First-principles data

SnNbO3F (Pna21), (100) surface
functional: r2SCAN
remark: perhaps lowered by a distortion
specific surface energy: 0.29 J m⁻²

O3-NaScO2, 300 K
functional: r2SCAN
median v_g (heat carriers, highest-κ direction): 3.3 km/s
median lifetime of the phonons responsible for heat conduction along the easiest heat-flow direction: 2.9 ps

Ga2 Nb5 Si1 (I4/mcm)
functional: PBEsol
calculated density: 8.05 g/cm³
E_compound − E_competing phases: 32 meV/atom
D(E_F): 0.48 per eV per atom

Mg1 O6 Sc2 Sn1, (10-10) surface slab, ca. 9 Å thick, in the ordered crystal's own setting, outermost Sc sites occupied by Ga
functional: HSE06
theoretical E_gap: 2.34 eV

F6 Fe1 Li1 (P42nm)
functional: r²SCAN+U
remark: elastically unstable
elastic constant C11: 26.1 GPa
elastic constant C12: 40.3 GPa
elastic constant C13: 17.0 GPa
elastic constant C33: 52.6 GPa
elastic constant C44: 13.9 GPa
elastic constant C66: 16.3 GPa

O6 Sc2 Ti1 V1 (R3), 300 K
functional: r²SCAN+U
size of cubic forces relative to harmonic forces in per cent for classical thermal motion: 15
four-phonon scattering as a percentage of all scattering of heat-carrying phonons: 3
coherence contribution to lattice thermal conductivity in percent: 3

ordered PtS0.8Se0.6Te0.6 (P3m1), neutral Se-on-Pt antisite defect (site 1 of 5), supercell size: 45 atoms, reference: pure elements
functional: rVV10
energy of formation: 1.46 eV

Ba3 Mg1 Np2 O9 (P-3m1)
functional: r²SCAN shifted to the HSE06 gap
ordinary index n_o at 589 nm (E ⊥ c): 2.10
RI at 589 nm (along c): 2.12

Sc3 Sn1 (Pm-3m)
functional: r2SCAN
unit-cell edge length a: 4.514 Å
calculated density: 4.579 g/cm³
mean NN distance: 3.192 Å
average distance d_avg from Sc to the 12 nearest atoms: 3.192 Å

Ag1 Al1 Ga2 (R3m)
functional: r2SCAN
imaginary dielectric function ε_2 (interband only) at 3 eV: 10
imaginary dielectric function ε_2 (interband only) at 5 eV: 1.8

CuAu2NbTeSe3 (Cm)
functional: r2SCAN
mean atomic volume: 26.7 Å³ per atom

Ca2Ti3O8 (C2/m), interstitial Ca, in the growth that favours it most
functional: r²SCAN with HSE06 band edges
remark: further charges may be stable
E_f(q = +2, E_F = E_VBM): -4.87 eV